Computed values

HSE06 predicts that ordered AgI<sub>0.25</sub>Cl<sub>0.25</sub>Br<sub>0.5</sub> (I-4) has a cell volume V (16 atoms) of 503.1 Å³. LDA gives ordered In<sub>0.25</sub>Al<sub>0.25</sub>Ga<sub>0.5</sub>As<sub>0.5</sub>P<sub>0.5</sub> (Pm) a unit cell volume (8 atoms) of 177.5 Å³ and a volume per atom of 22.19 Å³. PBEsol gives Ge<sub>3</sub>C (P-6m2) a volume of the unit cell (Z = 2) of 138.1 Å³ and a volume per atom of 17.27 Å³. r2SCAN+rVV10 predicts that Cs<sub>2</sub>Al<sub>4</sub>Sb<sub>3</sub>Te<sub>2</sub>I (P-4m2) has a cell volume (12 atoms) of 410.6 Å³ and a volume per atom of 34.22 Å³. optB88-vdW predicts that Sn₄SSeTe₂ (P2/m) has a cell volume V of 245.6 Å³ and a number of formula units Z of 1. r2SCAN+rVV10 predicts that Sc2BiSb (R-3m) has a unit cell volume (hexagonal axes, Z = 3) of 311.3 Å³ and a volume per atom of 25.94 Å³. PBEsol predicts that beta-Sn (I4<sub>1</sub>/amd) has a volume of the unit cell (4 atoms) of 107.6 Å³. HSE06 gives ordered Mg<sub>0.4</sub>Zn<sub>0.6</sub>Se<sub>0.8</sub>Te<sub>0.2</sub> (Imm2) a volume of the unit cell (20 atoms) of 510.5 Å³ and a volume per atom of 25.52 Å³. SevenNet-l3i5 (machine-learned potential) gives CoB (Pnma) a unit-cell volume (8 atoms) of 62.02 Å³. MACE-MPA-0 (machine-learned potential) gives fcc Li a unit cell volume (4 atoms) of 79.98 Å³. PBE gives zinc-blende CdTe (F-43m) a volume of the conventional unit cell (Z = 4) of 290.0 Å³. EAM (force field) predicts that CoNi<sub>2</sub>Cu (Pmm2) has a conventional cell volume of 44.69 Å³ and a number of formula units Z of 1.